Calculated properties

crystal; symmetry; theory; unit cell volume (hexagonal axes) [Å³]; number of atoms in the cell; volume per atom [Å³]
magnesium germanium nitride (MgGeN2); R3m; GGA-PBE; 148.2; 12; 12.35